Calculated properties

Task: estimate the r²SCAN result for PtRh5Se8 [F-43m].
Answer: PDOS(EF) of platinum 5d orbitals per eV per atom of Pt 0.59, PDOS(EF) of rhodium 4d orbitals per eV per atom of Rh 0.84 and PDOS(EF) of selenium 4p orbitals per eV per atom of Se 0.44

Task: estimate the r²SCAN result for La6GaAl2 [Immm].
Answer: PDOS(EF) of lanthanum 5d orbitals per eV per atom of La 1.09, PDOS(EF) of lanthanum 4f orbitals per eV per atom of La 0.11, PDOS(EF) of gallium 4s orbitals per eV per atom of Ga 0.044, PDOS(EF) of gallium 4p orbitals per eV per atom of Ga 0.55 and PDOS(EF) of aluminum 3p orbitals per eV per atom of Al 0.73

Q: What does r²SCAN+rVV10 give for La2IrTe [R3m]?
A: The PDOS(EF) of lanthanum 5d orbitals per eV per atom of La is 0.97, the PDOS(EF) of lanthanum 4f orbitals per eV per atom of La is 0.078, the PDOS(EF) of iridium 5d orbitals per eV per atom of Ir is 0.14, the PDOS(EF) of tellurium 5s orbitals per eV per atom of Te is 0.033 and the PDOS(EF) of tellurium 5p orbitals per eV per atom of Te is 0.21.

Q: What does r²SCAN give for Sc5Si2Sb2 [Cmce]?
A: The PDOS(EF) of scandium 3d orbitals per eV per atom of Sc is 1.14, the PDOS(EF) of silicon 3p orbitals per eV per atom of Si is 0.070, the PDOS(EF) of antimony 5s orbitals per eV per atom of Sb is 0.007 and the PDOS(EF) of antimony 5p orbitals per eV per atom of Sb is 0.062.

Q: What does r²SCAN give for Ba2Au3Al4Sn [P-4m2]?
A: The PDOS(EF) of barium 5d orbitals per eV per atom of Ba is 0.65, the PDOS(EF) of gold 5d orbitals per eV per atom of Au is 0.088, the PDOS(EF) of aluminum 3p orbitals per eV per atom of Al is 0.51, the PDOS(EF) of tin 5s orbitals per eV per atom of Sn is 0.054 and the PDOS(EF) of tin 5p orbitals per eV per atom of Sn is 0.29.

Task: estimate the r²SCAN result for Cr2MnRuN [Amm2].
Answer: PDOS(EF) of chromium 3d orbitals per eV per atom of Cr 0.59, PDOS(EF) of manganese 3d orbitals per eV per atom of Mn 0.28, PDOS(EF) of ruthenium 4d orbitals per eV per atom of Ru 0.99 and PDOS(EF) of nitrogen 2p orbitals per eV per atom of N 0.089

Q: What does r²SCAN give for Ta6Fe5Ru [Cmmm]?
A: The PDOS(EF) of tantalum 5d orbitals per eV per atom of Ta is 0.62, the PDOS(EF) of iron 3d orbitals per eV per atom of Fe is 0.50 and the PDOS(EF) of ruthenium 4d orbitals per eV per atom of Ru is 0.27.

Task: estimate the r²SCAN result for CaCrNb2N4 [Cmcm].
Answer: PDOS(EF) of calcium 3d orbitals per eV per atom of Ca 0.10, PDOS(EF) of chromium 3d orbitals per eV per atom of Cr 0.78, PDOS(EF) of niobium 4d orbitals per eV per atom of Nb 0.39 and PDOS(EF) of nitrogen 2p orbitals per eV per atom of N 0.12

Task: estimate the r²SCAN result for Sc2MgPd3 [P-3m1].
Answer: PDOS(EF) of scandium 3d orbitals per eV per atom of Sc 0.70 and PDOS(EF) of palladium 4d orbitals per eV per atom of Pd 0.16

Q: What does r²SCAN give for VNi12Ga3 [P4/mmm]?
A: The PDOS(EF) of vanadium 3d orbitals per eV per atom of V is 0.34, the PDOS(EF) of nickel 3d orbitals per eV per atom of Ni is 0.60, the PDOS(EF) of gallium 4s orbitals per eV per atom of Ga is 0.059 and the PDOS(EF) of gallium 4p orbitals per eV per atom of Ga is 0.10.

Task: estimate the r²SCAN result for Ta3C [R-3m].
Answer: PDOS(EF) of tantalum 5d orbitals per eV per atom of Ta 0.47 and PDOS(EF) of carbon 2p orbitals per eV per atom of C 0.072

Q: What does r²SCAN give for Hf3Mn7Fe2 [R-3m]?
A: The PDOS(EF) of hafnium 5d orbitals per eV per atom of Hf is 0.71, the PDOS(EF) of manganese 3d orbitals per eV per atom of Mn is 0.55 and the PDOS(EF) of iron 3d orbitals per eV per atom of Fe is 0.60.

Q: What does r²SCAN give for Sc6NiIn2 [P-62m]?
A: The PDOS(EF) of scandium 3d orbitals per eV per atom of Sc is 0.77, the PDOS(EF) of nickel 3d orbitals per eV per atom of Ni is 0.23, the PDOS(EF) of indium 5s orbitals per eV per atom of In is 0.015 and the PDOS(EF) of indium 5p orbitals per eV per atom of In is 0.25.

Task: estimate the r²SCAN result for Ba3ScIr2O9 [P-3m1].
Answer: PDOS(EF) of barium 5d orbitals per eV per atom of Ba 0.044, PDOS(EF) of scandium 3d orbitals per eV per atom of Sc 0.038, PDOS(EF) of iridium 5d orbitals per eV per atom of Ir 0.89 and PDOS(EF) of oxygen 2p orbitals per eV per atom of O 0.14

Q: What does r²SCAN give for Mg2Rh12B7 [P-6]?
A: The PDOS(EF) of rhodium 4d orbitals per eV per atom of Rh is 0.57 and the PDOS(EF) of boron 2p orbitals per eV per atom of B is 0.085.

Task: estimate the r²SCAN+rVV10 result for La3SbAsO [P21/m].
Answer: PDOS(EF) of oxygen 2p orbitals per eV per atom of O 0.038